First-principles data

O5 W2 Zn1 (P3m1, #156) by r²SCAN (remark: the magnetic order is undecided) -> total spin moment per formula unit 0.25 μB
Pd2Au5 (C2/c) by r²SCAN -> total spin moment per formula unit 0.00 μB
F2 Mn1 Mo1 O3 (Cmcm, #63) by PBE+U -> total spin moment per formula unit 0.00 μB
Bi2 Ca2 Zn1 (Pmmn, #59) by r²SCAN -> total spin moment per formula unit 0.00 μB
B4 Ba1 Mn3 O12 (R32, #155) by r²SCAN+U -> total spin moment per formula unit 11.0 μB
B2 UBi by r²SCAN+rVV10 -> total spin moment per formula unit 3.07 μB
CrFeTe2 (P-3m1) by PBE (remark: another spin order may be lower) -> total spin moment per formula unit 4.02 μB
diaspore (AlO(OH)) by r²SCAN -> total spin moment per formula unit 0.00 μB